Simulation summary

| compound | symmetry | method | electronic density of states at the Fermi level N(E_F) [per eV per atom] |
|---|---|---|---|
| EuRhTeO6 | P-31c | r²SCAN | 0.35 |